When largely disordered AuLa on amorphous Al2O3 is calculated with r²SCAN with HSE06 band edges (remark: a learned potential made the glass; doubtful), the p-SBH is 4.939 eV.

When a CrHf gate on amorphous alumina is calculated with r²SCAN with HSE06 band edges (remark: a learned potential made the glass; doubtful), the p-SBH is 4.80 eV.

When a largely disordered V3Lu gate on amorphous alumina, with 7 interfacial O atoms per nm² is calculated with r²SCAN with HSE06 band edges (remark: a learned potential made the glass; doubtful), the p-SBH is 5.246 eV.

We ran r²SCAN with HSE06 band edges on a crystalline MoAlN2 gate on amorphous hafnium silicate, with 7 interfacial O atoms per nm² (remark: a learned potential made the glass; doubtful) and found that its p-SBH is 3.436 eV.

When P6/mmm TaB2(0001) on I4mm Pb2ZrTiO6(100) [perovskite (110)] is calculated with r²SCAN+rVV10 with HSE06 band edges (remark: this method failed a lab check: a barrier's change between two metals on one substrate), the p-SBH is 2.47 eV.

When the monolayer bismuth selenide/graphite interface is calculated with r²SCAN+rVV10 with HSE06 band edges (remark: this method failed a lab check: a barrier's change between two contacts, against spectra), the p-SBH is 1.517 eV.

We ran r²SCAN with hybrid band edges on the interface between amorphous Hf0.7La0.3O1.35N0.34 and gallium nitride (remark: a learned potential made the glass) and found that its valence band discontinuity ΔE_v (positive if higher in GaN) is -0.04 eV.

We ran r²SCAN with HSE06 band edges on a crystalline Zr3Nb gate on amorphous hafnium silicate, with 7 interfacial O atoms per nm² (remark: a learned potential made the glass; doubtful) and found that its p-SBH is 4.842 eV.